First-principles data

[r2SCAN+SOC] HfFeP [Pnma]: orbital moments (spins along b, Fe) = 0.088 μB, orbital moments (spins along c, Fe) = 0.080 μB
[r2SCAN+SOC] TiFe2Pt8 [C2/m, monoclinic]: orbital moments (spins along b, Ti) = -0.009 μB
[r2SCAN+SOC] TaNbMnFe [F-43m]: orbital moments (spins along c, Fe) = 0.034 μB, orbital moments (spins along a, Mn) = -0.004 μB, orbital moments (spins along a, Fe) = 0.035 μB
[r2SCAN+SOC] CoCrN2 [I-42d]: orbital moments (spins along c, Co) = 0.072 μB, orbital moments (spins along c, Cr) = -0.017 μB, orbital moments (spins along a, Co) = 0.068 μB, orbital moments (spins along a, Cr) = -0.018 μB
[r2SCAN+SOC] Mn3RhTe8 [R-3m]: orbital moments (spins along c, Rh) = 0.024 μB, orbital moments (spins along a, Rh) = 0.040 μB
[r2SCAN+SOC] Ni3CuN [Pm-3m]: orbital moments (spins along a, Ni) = 0.025 μB, orbital moments (spins along a, N) = 0.003 μB
[r2SCAN+SOC] InCrO4 [Cmcm]: orbital moments (spins along b, Cr) = -0.003 μB, orbital moments (spins along a, Cr) = -0.018 μB
[r2SCAN+SOC] Zr3Fe2In3 [P-62m, hexagonal]: orbital moments (spins along c, Fe) = 0.046 μB, orbital moments (spins along a, Fe) = 0.066 μB
[r2SCAN+SOC] dicobalt nitride [Pnnm, orthorhombic]: orbital moments (spins along b, Co) = 0.038 μB
[r2SCAN+SOC] Ta2FeCo3 [R-3m, rhombohedral]: orbital moments (spins along c, Fe) = 0.097 μB, orbital moments (spins along c, Co) = 0.107 μB, orbital moments (spins along a, Ta) = -0.026 μB, orbital moments (spins along a, Fe) = 0.045 μB, orbital moments (spins along a, Co) = 0.118 μB
[r2SCAN+SOC] ZrMnNiSi2 [I-4m2, tetragonal]: orbital moments (spins along b, Ni) = 0.004 μB
[r2SCAN+SOC] RaFe2Se4 [I4/m, tetragonal]: orbital moments (spins along c, Fe) = 0.065 μB
[r2SCAN+SOC] TiTe [P63/mmc]: orbital moments (spins along c, Ti) = -0.029 μB
[r2SCAN+SOC] Fe4RhPt [F-43m, cubic]: orbital moments (spins along a, Fe) = 0.057 μB, orbital moments (spins along a, Rh) = 0.029 μB, orbital moments (spins along a, Pt) = 0.089 μB
[r2SCAN+SOC] Hf2ZrFe3 [P4/mmm, tetragonal]: orbital moments (spins along a, Hf) = -0.002 μB
[r2SCAN+SOC] V2Cr2C3 [C2/m]: orbital moments (spins along b, Cr) = -0.005 μB